Formula & Symmetry & Functional & Result \\
\hline
GaAl$_{2}$Ru$_{12}$ & I4/m, no. 87 & PET-OMat-S (machine-learned potential) & unit cell volume 417.9 Å³; number of formula units Z 2 \\
LaH$_{2}$F & P6/mmm, no. 191 & PBEsol & volume of the unit cell 68.59 Å³; number of formula units Z 1 \\